DFT results

Crystal & Space group & Case & Theory & Remark & Thermopower at room temperature for a doping level of 1e+18 cm⁻³ [μV K⁻¹] & Thermopower at room temperature for a doping level of 1e+19 cm⁻³ [μV K⁻¹] & Thermopower at room temperature for a doping level of 1e+20 cm⁻³ [μV K⁻¹] \\
\hline
rhombohedral CuIn4SbS8 & R3m & conduction-band electrons & r²SCAN+SOC & The undoped crystal's own electrons and holes change the coefficient by 10 μV/K or more up to 10¹⁹ per cm³ at 300 K, up to 10¹⁹ at 600 K and up to 10²⁰ at 900 K, and the second set's often at heavier doping and lower temperature too. Those values hang on the gap, and on giving electrons and holes the same relaxation time. r2SCAN usually makes a gap too narrow. HSE06 gives these bands a gap of 0.36 eV & -40 & -77 & -33 \\